First-principles data

Formula; Space group; Method; Phonon free energy Fph(50 K) [meV atom⁻¹]; Phonon free energy Fph(100 K) [meV atom⁻¹]; Phonon free energy Fph(200 K) [meV atom⁻¹]; Phonon free energy Fph(298 K) [meV atom⁻¹]; Phonon free energy Fph(600 K) [meV atom⁻¹]; Phonon free energy Fph(1000 K) [meV atom⁻¹]
CrB-type vanadium monoboride; Cmcm, orthorhombic; DFT-r2SCAN; 89; 89; 85; 76; 18; -113
AlTa₂O₆; P4₂/mnm, tetragonal; DFT-r2SCAN; 74; 73; 66; 52; -25; -182
CrSb3(PO4)6; R3; r2SCAN+U; 96; 95; 88; 76; 6; -136
Mo₅Ge₃C; P6₃/mcm, hexagonal; DFT-r2SCAN; 42; 40; 26; 2; -112; -321
CuCrHfS₄; Imma, orthorhombic; DFT-r2SCAN; 41; 38; 23; -2; -118; -332
Ag(XeF₂)₂(PF₆); I4/mcm, tetragonal; r2SCAN+rVV10; 54; 49; 31; 4; -116; -330
DyCo₃B₂; P6/mmm, hexagonal; DFT-r2SCAN; 57; 56; 45; 27; -68; -250
KYP₄O₁₂ (potassium yttrium polyphosphate); C2/c, monoclinic; DFT-r2SCAN; 95; 93; 85; 70; -5; -156
In(SeO₃)F; P-1, triclinic; DFT-r2SCAN; 62; 59; 47; 26; -74; -261
scheelite-type calcium molybdate; I4₁/a, tetragonal; DFT-r2SCAN; 70; 68; 59; 42; -46; -217
Li2Cu2TeO6; C2/m; DFT-r2SCAN; 67; 66; 57; 42; -42; -208
Hf₂(CN₂)N₂; P-3m1, trigonal; DFT-r2SCAN; 92; 90; 81; 65; -17; -176
TaON; I41md; DFT-r2SCAN; 72; 70; 61; 44; -42; -211
TaMoO₄; I4₁md, tetragonal; r2SCAN+U; 66; 65; 56; 39; -48; -218
RbTbSe₂; R-3m, rhombohedral; r2SCAN+rVV10; 20; 14; -13; -52; -214; -490
In₂AlN₃; Cmc2₁, orthorhombic; DFT-r2SCAN; 74; 72; 64; 48; -33; -195